Calculated properties

r2SCAN meta-GGA predicts that hexagonal Ti₂AlO (P6₃/mmc, No. 194) has a mean atomic volume of 12.8 Å³ per atom.
r2SCAN+DMFT at 600 K with a fixed double counting predicts that cubic Co₆Pt₂C (Fm3̄m, No. 225) (double counting: fixed, bands: r2scan, kelvin: 600) has a magnetic-ion contribution to the states at the poorer edge of the DMFT gap (0 if there is no gap or a wide band sets it) of 0.00 % and a mean persistent Co moment (DMFT) of 0.55 μ_B.
DD-RSH-CAM gives N incorporated on the O sublattice (N_O) in monoclinic Sr₂InNbO₆ (P2₁/c, No. 14) (Wyck. 4e, frac. coords [0.19, 0.21, 0.46]) (remark: further charges may be stable) a (+2/+3) defect level above the top of the valence band of 2.27 eV, a (+2/+3) defect level below the bottom of the conduction band of 4.27 eV, a (0/+2) defect level above the top of the valence band of 2.68 eV, a (0/+2) defect level below the bottom of the conduction band of 3.85 eV, a (−1/0) defect level above the top of the valence band of 2.79 eV and a (−1/0) defect level below the bottom of the conduction band of 3.75 eV.
HSE06+SOC gives conduction electrons in monoclinic MgHgS₂ (Cm, No. 8) a thermoelectric power (TEP) at 300 K with doping of 1e+18 per cubic centimetre of -295 μV K⁻¹, a thermoelectric power (TEP) at 300 K with doping of 1e+19 per cubic centimetre of -122 μV K⁻¹ and a thermoelectric power (TEP) at 300 K with doping of 1e+20 per cubic centimetre of -33 μV K⁻¹.